Simulation summary

monoclinic CeScBr5 (P2_1/m) by r2SCAN+rVV10 -> volume magnetization μ0M 0.12 T